Mg11NiO12 (P4/mmm, No. 123) by r2SCAN+U -> shear modulus 133 GPa, Young's modulus 316 GPa
KSnSb (P63mc, No. 186) by r2SCAN+rVV10 -> highest phonon frequency 182 cm-1, mean phonon frequency 104 cm-1, Debye temperature of the mean phonon frequency 200 K, widest phonon gap 12 cm-1, zero point energy 19.4 meV/atom, isochoric specific heat at 298 K 0.261 J/(g K)